La5Ir2AuIn2 [P4/mbm] by DFT (r2SCAN) → imaginary dielectric function ε2 (interband only) at 3 eV 14, imaginary dielectric function ε2 (interband only) at 5 eV 7.5
BaH₄Pd₂ [I4₁/a] by DFT (r2SCAN) → imaginary dielectric function ε2 (interband only) at 3 eV 5.5, imaginary dielectric function ε2 (interband only) at 5 eV 4.0
B₂Co₂Nd [I4/mmm] by DFT (r2SCAN) → imaginary dielectric function ε2 (interband only) at 3 eV 8.5, imaginary dielectric function ε2 (interband only) at 5 eV 7.2
HfRuSn [Pnma] by DFT (r2SCAN) → imaginary dielectric function ε2 (interband only) at 0.5 eV 29, imaginary dielectric function ε2 (interband only) at 0.75 eV 26, imaginary dielectric function ε2 (interband only) at 1 eV 28, imaginary dielectric function ε2 (interband only) at 1.25 eV 31, imaginary dielectric function ε2 (interband only) at 1.5 eV 26, imaginary dielectric function ε2 (interband only) at 2 eV 22
Ir₄Sc₃Sn [R-3m] by DFT (r2SCAN) → imaginary dielectric function ε2 (interband only) at 0.5 eV 38, imaginary dielectric function ε2 (interband only) at 0.75 eV 37, imaginary dielectric function ε2 (interband only) at 1 eV 37, imaginary dielectric function ε2 (interband only) at 1.25 eV 37, imaginary dielectric function ε2 (interband only) at 1.5 eV 33, imaginary dielectric function ε2 (interband only) at 2 eV 16
Pt₂RuY₃ [P4/mmm] by DFT (r2SCAN) → imaginary dielectric function ε2 (interband only) at 3 eV 7.3, imaginary dielectric function ε2 (interband only) at 5 eV 9.5
MgSi₂ [R-3m] by DFT (r2SCAN) → imaginary dielectric function ε2 (interband only) at 0.5 eV 0.18, imaginary dielectric function ε2 (interband only) at 0.75 eV 0.67, imaginary dielectric function ε2 (interband only) at 1 eV 1.6, imaginary dielectric function ε2 (interband only) at 1.25 eV 3.6, imaginary dielectric function ε2 (interband only) at 1.5 eV 6.1, imaginary dielectric function ε2 (interband only) at 2 eV 6.2
GaLa₂Rh₃ [R-3m] by DFT (r2SCAN) → imaginary dielectric function ε2 (interband only) at 0.5 eV 34, imaginary dielectric function ε2 (interband only) at 0.75 eV 32, imaginary dielectric function ε2 (interband only) at 1 eV 35, imaginary dielectric function ε2 (interband only) at 1.25 eV 34, imaginary dielectric function ε2 (interband only) at 1.5 eV 28, imaginary dielectric function ε2 (interband only) at 2 eV 26
B₆Ti₄V [Cmmm] by DFT (r2SCAN) → imaginary dielectric function ε2 (interband only) at 3 eV 15, imaginary dielectric function ε2 (interband only) at 5 eV 9.0
Cs₂Mg₅Sn₃ [I4/mmm] by DFT (r2SCAN) → imaginary dielectric function ε2 (interband only) at 0.5 eV 3.9, imaginary dielectric function ε2 (interband only) at 0.75 eV 3.8, imaginary dielectric function ε2 (interband only) at 1 eV 6.6, imaginary dielectric function ε2 (interband only) at 1.25 eV 7.9, imaginary dielectric function ε2 (interband only) at 1.5 eV 9.3, imaginary dielectric function ε2 (interband only) at 2 eV 23
BaMg₂Zn₃ [Cmcm] by DFT (r2SCAN) → imaginary dielectric function ε2 (interband only) at 0.5 eV 73, imaginary dielectric function ε2 (interband only) at 0.75 eV 50, imaginary dielectric function ε2 (interband only) at 1 eV 41, imaginary dielectric function ε2 (interband only) at 1.25 eV 37, imaginary dielectric function ε2 (interband only) at 1.5 eV 31, imaginary dielectric function ε2 (interband only) at 2 eV 23
HfOZr [P2₁/c] by DFT (r2SCAN) → imaginary dielectric function ε2 (interband only) at 0.5 eV 35, imaginary dielectric function ε2 (interband only) at 0.75 eV 28, imaginary dielectric function ε2 (interband only) at 1 eV 29, imaginary dielectric function ε2 (interband only) at 1.25 eV 20, imaginary dielectric function ε2 (interband only) at 1.5 eV 18, imaginary dielectric function ε2 (interband only) at 2 eV 16